Q: What does r2SCAN give for NaBeP (P4/nmm)?
A: The volume of the conventional unit cell (Z = 2) is 94.26 Å³ and the volume per atom is 15.71 Å³.

Q: What does r2SCAN give for CuBiO2 (P21/m)?
A: The unit-cell volume (Z = 2) is 129.4 Å³ and the volume per atom is 16.17 Å³.

Task: estimate the r2SCAN-L result for Au7Sn (Fm-3m).
Answer: volume of the unit cell 599.9 Å³ and number of formula units Z 4

Q: What does SOGGA give for Mg2ZnAl (Amm2)?
A: The unit cell volume (8 atoms) is 147.3 Å³ and the volume per atom is 18.41 Å³.

Task: estimate the BEEF-vdW result for SrPtZn2 (R-3m).
Answer: cell volume (hexagonal axes, Z = 3) 275.0 Å³

Q: What does PBEsol give for In2VCS (P-6m2)?
A: The unit cell volume is 92.79 Å³ and the number of atoms in the cell is 5.

Q: What does HSE06 give for InPS4 (I-4)?
A: The unit cell volume is 304.7 Å³ and the number of formula units Z is 2.

Q: What does SevenNet-l3i5 (machine-learned potential) give for dolomite-type SrB2SnO6?
A: The unit-cell volume (hexagonal axes, Z = 3) is 370.0 Å³.